We ran sX-LDA on BaC2 (C2/c) and found that its calculated lowest direct bandgap is 2.878 eV. When SbF3 (Ama2) (at 2 GPa) is calculated with HSE06+D3, the calculated lowest direct bandgap is 6.112 eV. We ran GLLB-SC on layered hexagonal MgMoN2 and found that its calculated lowest direct bandgap is 2.053 eV. We ran rev-vdW-DF2 on C2I4O2Pt2 (C2/c) and found that its calculated lowest direct bandgap is 1.566 eV. We ran SCAN+rVV10 on Cd2La2CuAgP4 (Cm) and found that its calculated lowest direct bandgap is 0.561 eV. We ran rVV10 on C18H8N4O2 (C2/m) (at 6 GPa) and found that its calculated lowest direct bandgap is 1.219 eV. We ran HSE06 on ordered In0.2Al0.8P (R3m) and found that its calculated lowest direct bandgap is 2.839 eV. We ran HSE06 on CaCdPH (P63mc) (-2% biaxial strain in the (0001) plane) and found that its calculated lowest direct bandgap is 2.709 eV, its directional harmonic mean hole mass ⟨1/m_h*⟩⁻¹ is 0.508 mₑ, its strain energy is 5.996 meV/atom and its average of the two in-plane principal stresses (tension taken as positive) is -2.477 GPa. When HfSnSe4 (P-3m1) (+2% biaxial strain in the (0001) plane) is calculated with r2SCAN+D3(BJ), the calculated lowest direct bandgap is 1.418 eV. When ZnHg3Te4 (Amm2) is calculated with r2SCAN (remark: doubtful: the gap is so narrow that the bands may be crossed or inverted), the calculated lowest direct bandgap is 0.035 eV. When Li5NBr2 (Immm) (+3.38% shear strain between [010] and [100]) is calculated with HSE06, the calculated lowest direct bandgap is 3.528 eV, the strain energy is 1.398 meV/atom and the stress in shear is 0.774 GPa. When ordered Sc0.6Al0.4N (R-3m) is calculated with SCAN0, the calculated lowest direct bandgap is 3.805 eV. When BSe (P-3m1) is calculated with LDA, the calculated lowest direct bandgap is 2.872 eV. When HfTi2S2Se4 (P3m1) is calculated with HSE06+D3(BJ) (remark: doubtful), the calculated lowest direct bandgap is 0.628 eV. We ran HSE06 on CsGeSbI6 (P312) (at 1 GPa) and found that its calculated lowest direct bandgap is 3.005 eV. When ordered In0.25Al0.75P0.75Sb0.25 (Amm2) is calculated with HSE06, the calculated lowest direct bandgap is 0.745 eV and the directional harmonic mean hole mass ⟨1/m_h*⟩⁻¹ is 0.228 mₑ. When Sb5AlN3P3 (P3m1) is calculated with HSE06, the calculated lowest direct bandgap is 0.973 eV and the directional harmonic mean hole mass ⟨1/m_h*⟩⁻¹ is 0.663 mₑ. We ran HSE06+D3 on C4Cl6Ge2O4Ru (P21/c) (at 3 GPa) and found that its calculated lowest direct bandgap is 4.405 eV. When Cs2NaAsCl6 (Fm-3m) is calculated with HSE06, the calculated lowest direct bandgap is 4.134 eV. When ordered Cd0.5Hg0.25Zn0.25Te (Amm2) is calculated with HSE06, the calculated lowest direct bandgap is 1.097 eV and the directional harmonic mean hole mass ⟨1/m_h*⟩⁻¹ is 0.198 mₑ. We ran TM on γ-MgH2 (-0.8% uniaxial strain along [010]) and found that its calculated lowest direct bandgap is 3.909 eV. When Ag2SeO4 (Fddd) is calculated with r2SCAN0+SOC, the calculated lowest direct bandgap is 3.279 eV. When ScCd2BiO6 (R3) (on the lattice of ScZn2BiO6) is calculated with DD-RSH-CAM, the calculated lowest direct bandgap is 4.480 eV. When Ge2H6O2S (Cmcm) is calculated with PBEsol+D3(BJ), the calculated lowest direct bandgap is 3.128 eV. We ran revPBE0 on HgCd2S3 (I-4m2) and found that its calculated lowest direct bandgap is 2.175 eV. We ran HSE06 on MgZnSe2 (R-3m) (+1% biaxial strain in the (0001) plane) and found that its calculated lowest direct bandgap is 1.537 eV. We ran HSE06 on RbTaO3 (Cmmm) (on the lattice of KTaO3) and found that its calculated lowest direct bandgap is 4.145 eV. We ran SCAN0 on ordered Mg0.25Zn0.75S0.5Te0.5 (R3m) (on the lattice of CdZn3S2Te2) and found that its calculated lowest direct bandgap is 2.288 eV. We ran r2SCANh on ZnSe (P3m1) and found that its calculated lowest direct bandgap is 2.519 eV. Measurements on ZnSe (F-43m) find a band gap of 2.67 eV (300 K, direct). When BeZnSi2As4 (I-42m) is calculated with HISS, the calculated lowest direct bandgap is 1.654 eV. We ran HSE06 on Cd2Si2PSb3 (C2) and found that its calculated lowest direct bandgap is 1.077 eV. When ordered InP0.2As0.8 (Imm2) (+0.75% biaxial strain in the (100) plane) is calculated with PBEsol0 (remark: doubtful: the k-mesh, or the interpolation on it, may be too coarse), the calculated lowest direct bandgap is 0.909 eV.